With PBEsol+DMFT, we obtain for intermetallic Co2Ag3Cu3 (Amm2) a Sommerfeld coefficient γ of 111.76 mJ/(mol K²).
With PBEsol+DMFT, we obtain for TiRuIrPt (Pmmm) a Sommerfeld coefficient γ of 9.324 mJ/(mol K²).
With PBEsol+DMFT, we obtain for intermetallic Co5Al3 (Im-3m) a Sommerfeld coefficient γ of 191.92 mJ/(mol K²).
With PBEsol+DMFT, we obtain for the (10-11) surface of Ti2Pd2Sn (R-3m) (7.4 Å film) a Sommerfeld coefficient γ of 29.740 mJ/(mol K²).